[r2SCAN+rVV10] cubic Cl6K2Sn [No. 225]: G = 10 GPa, modulus of elasticity in tension = 26 GPa
[r2SCAN] Zr2SbP [P63/mmc]: EFG V_zz (Zr) = -1.93 ×10²¹ V/m², Zr quadrupolar asymmetry parameter η_Q = 0.00, unsigned quadrupole coupling constant (QCC) of Zr = 8.20 MHz, highest Zr NQR frequency = 2.46 MHz, EFG V_zz (Sb) = -5.01 ×10²¹ V/m², Sb quadrupolar asymmetry parameter η_Q = 0.00
[r2SCAN+rVV10] C16H16CdN6O8 [No. 2]: EFG V_zz (Cd) = -11.2 ×10²¹ V/m², Cd quadrupolar asymmetry parameter η_Q = 0.30
[r2SCAN + spin-orbit coupling] LiHgRhF6 [P-31c]: SOC-induced valence-band spin splitting = 0.00 meV, valence-band spin-splitting coefficient α = 0.00 eV Å, conduction-band spin splitting = 0.00 meV, linear spin-splitting coefficient of the conduction band = 0.00 eV Å